First-principles data

ZnSnO<sub>2</sub> [Imma] by SevenNet-0+D3(BJ) (machine-learned potential) → volume of the conventional unit cell 255.3 Å³, number of atoms in the cell 16